Simulation summary

Q: What does r2SCAN with spin–orbit coupling give for valence-band holes in MgBeTe<sub>2</sub> (No. 31)?
A: The maximum S²σ/τ at 300 K for abs(S) ≥ 100 μV/K is 4.0 ×10¹⁰ W/(m K² s).

Task: estimate the HSE result for Tl<sub>2</sub>Ga<sub>3</sub>P<sub>3</sub>S<sub>3</sub> (No. 6) (on the lattice of Tl2In3P3S3).
Answer: lowest optical phonon frequency at Γ (imaginary shown as negative) 33.10 1/cm

Q: What does r2SCAN+rVV10 give for BaSr2As4 (Fdd2)?
A: The B<sub>0</sub> is 40 GPa.

Q: What does r2SCAN+rVV10 give for a film of cubic TiC(100) on rhombohedral Bi<sub>4</sub>Se<sub>3</sub>(0001)?
A: The ideal work of separation is 0.568 J m-2, the shortest interatomic distance across the interface is 2.66 Å and the work function difference (TiC minus Bi<sub>4</sub>Se<sub>3</sub>) is 0.170 eV.

Q: What does r²SCAN give for the neutral V<sub>Se</sub> defect in A-site-ordered spinel CuInCr<sub>4</sub>Se<sub>8</sub> (site 16e at 0.39 0.39 0.39, Se-rich)?
A: The unrelaxed formation energy E<sub>f</sub> is 3.05 eV and the change in total magnetization is 0.0 μB.

Q: What does r²SCAN give for TiPtZnAl (No. 216)?
A: The ħω_p is 4.06 eV, the root mean square (RMS) electron velocity on the Fermi surface is 4.26 ×10⁵ m/s and the product of electrical resistivity ρ and carrier mean free path λ is 13.7 ×10⁻¹⁶ Ω m².

Q: What does HSE give for Cs<sub>2</sub>LiP (No. 63)?
A: The computed E<sub>gap</sub> is 1.8 eV.

Q: What does r²SCAN give for Ag<sub>7</sub>Au (No. 225)?
A: The Fermi-level density of states is 0.24 per eV per atom.

Q: What does r²SCAN give for La<sub>6</sub>Ru<sub>2</sub>In (No. 12)?
A: The number of electrons in occupied 5s states per In atom is 1.3, the DOS-weighted average of E − E<sub>F</sub> over occupied In 5s states is -5.25 eV, the number of electrons in occupied 5p states per In atom is 2.2 and the DOS-weighted average of E − E<sub>F</sub> over occupied In 5p states is -1.16 eV.

Q: What does r2SCAN with HSE06 band edges give for the V<sub>Zr</sub> defect in Y<sub>4</sub>Zr<sub>3</sub>O<sub>12</sub> (No. 2) (site 2i at 0.15 0.6 0.33, in the growth that favours it most)?
A: The ΔH<sub>f</sub> (E<sub>F</sub> = E<sub>VBM</sub> + E<sub>g</sub>/2) is 2.45 eV.

Q: What does r2SCAN+rVV10 give for CaLa<sub>2</sub>Se<sub>4</sub> (No. 10)?
A: The elastic modulus c<sub>44</sub> is 25.1 GPa, the elastic modulus c<sub>55</sub> is 29.5 GPa, the elastic modulus c<sub>66</sub> is 27.3 GPa, the elastic modulus c<sub>15</sub> is -11.7 GPa, the elastic modulus c<sub>25</sub> is 5.0 GPa and the elastic modulus c<sub>35</sub> is -3.7 GPa.

Q: What does HSE give for WTaGe<sub>2</sub>Si<sub>2</sub> (No. 8)?
A: The density of electronic states g(E) within roughly 0.2 eV on either side of the Fermi level is 0.204 states/eV per atom.

Task: estimate the r2SCAN with spin–orbit coupling result for CsTl<sub>3</sub>Se<sub>2</sub> (No. 12).
Answer: SOC-induced valence-band spin splitting 0.00 meV, coefficient α of the SOC-induced valence-band spin splitting 0.00 eV Å, conduction-electron spin splitting 0.00 meV and CB spin-splitting coefficient α 0.00 eV Å

Q: What does r2SCAN+rVV10 give for SrAl<sub>2</sub>Cl<sub>8</sub> (No. 13)?
A: The average phonon frequency of the Sr atoms is 104 1/cm, the average phonon frequency of the Al atoms is 367 1/cm and the average phonon frequency of the Cl atoms is 171 1/cm.

Q: What does r²SCAN give for Mg2RhGeSi (C2/m)?
A: The formation energy per atom is -0.5 eV/atom.

Q: What does r2SCAN+rVV10 give for the (10-11) surface of Pr2Co2I (P63/mmc) (ending in Pr over Co, Co, Pr and I)?
A: The Δz of surface Pr (positive away from the slab center) is 0.00 Å.

Task: estimate the r²SCAN result for Y<sub>3</sub>AlC<sub>3</sub>(001) (No. 62).
Answer: E<sub>surf</sub> 1.2 J m-2

Task: estimate the r²SCAN result for Ti<sub>2</sub>TaGe (No. 123).
Answer: ε<sub>1</sub> at 633 nm 3.6 and imaginary relative permittivity (2nk) at 633 nm 23

Task: estimate the r²SCAN result for Sc<sub>2</sub>HfZn<sub>5</sub> (No. 139).
Answer: Fermi-level DOS projected onto Sc 3d orbitals (per eV per Sc atom) 1.11, Fermi-level DOS projected onto Hf 5d orbitals (per eV per Hf atom) 0.55 and Fermi-level DOS projected onto Zn 3d orbitals (per eV per Zn atom) 0.012

Q: What does r2SCAN with HSE06 band edges give for the Li<sub>C</sub> defect in 4H-SiC (No. 186) (site 2a at 0 0 0.19) (remark: further charges may be stable)?
A: The full width at half maximum of the emission band at 300 K for hole capture at charge +1 is 0.48 eV.

Q: What does r²SCAN give for Sc<sub>6</sub>AsS<sub>4</sub>(001) (No. 63) (Sc termination above S and, on the other side, S termination above Sc and ScAs)?
A: The mean E<sub>surf</sub> is 1.13 J m-2 and the tensile surface stress averaged over both faces and all in-plane directions is 0.8 N/m.

Task: estimate the r²SCAN result for Tm<sub>8</sub>Rh<sub>5</sub>C<sub>12</sub> (No. 12).
Answer: Fermi-level density of states 0.18 per eV per atom

Task: estimate the DD-RSH-CAM result for the Si<sub>As</sub> defect in AgAsTeO<sub>6</sub> (No. 163) (remark: further charges may be stable).
Answer: acceptor ionization energy (0/-1) 0.91 eV and (0/-1) thermodynamic transition level below the conduction band edge 2.91 eV

Task: estimate the r²SCAN result for Ba2SnGe (Amm2).
Answer: number of electrons in occupied 5p states per Ba atom 6.0, DOS-weighted average of E − E<sub>F</sub> over occupied Ba 5p states -14.30 eV, number of electrons in occupied 5s states per Sn atom 1.6, DOS-weighted average of E − E<sub>F</sub> over occupied Sn 5s states -7.20 eV, number of electrons in occupied 5p states per Sn atom 3.5 and DOS-weighted average of E − E<sub>F</sub> over occupied Sn 5p states -2.03 eV

Q: What does HSE give for Ta<sub>2</sub>WMo<sub>6</sub> (No. 12) (+2% uniaxial strain along [001], other dimensions held)?
A: The density of electronic states g(E) within roughly 0.2 eV on either side of the Fermi level is 0.389 states/eV per atom, the energy difference ΔE with respect to the unstrained lattice is 8.476 meV per atom and the uniaxial stress (tension positive) is 8.424 GPa.

Task: estimate the a dielectric-dependent hybrid with spin–orbit coupling result for the Ba<sub>0.5</sub>Sr<sub>0.5</sub>TiO<sub>3</sub>/CaZrO<sub>3</sub> heterojunction (substrate: CaZrO<sub>3</sub>(001)) (remark: this method failed a lab check: barrier for electrons).
Answer: conduction band offset ΔE<sub>c</sub> (positive if lower in Ba<sub>0.5</sub>Sr<sub>0.5</sub>TiO<sub>3</sub>) 2.138 eV

Task: estimate the r²SCAN result for SrGe(PO<sub>4</sub>)<sub>2</sub> (No. 12).
Answer: m<sub>e</sub>*[010] 0.47 m0, electron mass 32° off the c-axis 0.78 m0 and CB effective mass m<sub>e</sub>* at 32° from the a* direction 0.90 m0

Q: What does HISS give for RuSn<sub>2</sub> (No. 140) (+1% biaxial strain in the (110) plane)?
A: The computed E<sub>gap</sub> is 0.0 eV.

Task: estimate the r²SCAN result for Ni7Ga (Fm-3m).
Answer: elastic shear modulus 92 GPa

Q: What does r2SCAN+rVV10 give for MgNi<sub>4</sub>Ga<sub>3</sub> (No. 166)?
A: The computed E<sub>gap</sub> is 0.0 eV.

Q: What does HSE give for the Br<sub>Se</sub> defect in CuAuSe<sub>4</sub> (No. 11) (site 2e at 0.65 0.25 0.07) (remark: further charges may be stable)?
A: The (+1/0) thermodynamic transition level above the valence band edge is 0.47 eV and the donor ionization energy (+1/0) is 0.02 eV.

Q: What does HSE06+BSE give for ZnCN<sub>2</sub> (No. 122) (at 6 GPa)?
A: The binding energy of the first direct exciton is 0.738 eV, the lowest bright exciton energy is 4.621 eV and the BSE refractive index at 589 nm is 2.008.